{"compound": "MAX-phase GaTa₂C", "method": "r²SCAN", "Ga quadrupolar coupling magnitude [MHz]": 53.0, "highest ν_NQR(Ga) [MHz]": 26.5, "EFG Vzz (C) [×10²¹ V/m²]": 0.18, "electric field gradient asymmetry η at the carbon nucleus": 0.00}
{"compound": "AlNi₉La₂", "space_group": "Cmmm, orthorhombic", "method": "r²SCAN", "Al quadrupolar coupling magnitude [MHz]": 10.1, "highest ν_NQR(Al) [MHz]": 2.82}
{"compound": "Hf₂AsS₂", "space_group": "R-3m, rhombohedral", "method": "r2SCAN+rVV10", "As quadrupolar coupling magnitude [MHz]": 18.4, "highest ν_NQR(As) [MHz]": 9.22, "EFG Vzz (S) [×10²¹ V/m²]": -0.50, "electric field gradient asymmetry η at the sulfur nucleus": 0.00, "S quadrupolar coupling magnitude [MHz]": 0.843, "highest ν_NQR(S) [MHz]": 0.422}
{"compound": "CuLaCaS₃", "space_group": "Pnma, orthorhombic", "method": "r²SCAN", "La quadrupolar coupling magnitude [MHz]": 30.9, "highest ν_NQR(La) [MHz]": 6.61, "EFG Vzz (Cu) [×10²¹ V/m²]": -2.09, "electric field gradient asymmetry η at the copper nucleus": 0.24, "Cu quadrupolar coupling magnitude [MHz]": 11.1, "highest ν_NQR(Cu) [MHz]": 5.61}